First-principles data

PbAc2CoO6 (space group P2_1/c)
functional: HSE
theoretical bandgap energy: 2.16 eV